First-principles data

Ti2Rh3Cu in P-3m1 / r2SCAN meta-GGA / volume of the unit cell (Z = 2): 167.0 Å³
Lu3CdN in Pm-3m / r2SCAN meta-GGA / volume of the unit cell (Z = 1): 101.8 Å³
LiSr4B3N6 in Im-3m / r2SCAN meta-GGA / volume of the unit cell: 412.7 Å³ / number of formula units Z: 2
Ga(SeO4)F in Pnma / HSE06 hybrid DFT / volume of the unit cell: 358.7 Å³ / number of atoms in the cell: 28
KCuPd2O4 in P4_2/mmc / r2SCAN meta-GGA / volume of the unit cell (16 atoms): 186.1 Å³
La2FeAlO6 in Fm-3m / DFT (PBEsol) (remark: doubtful) / volume of the unit cell: 449.5 Å³ / number of atoms in the cell: 40 / volume per atom: 11.24 Å³
Ag2HgS2 in C2/m / r²SCAN+D4 / volume of the unit cell: 230.6 Å³ / number of atoms in the cell: 10
marcasite-type FeSe2 in Pnnm / r2SCAN meta-GGA / volume of the unit cell (6 atoms): 98.70 Å³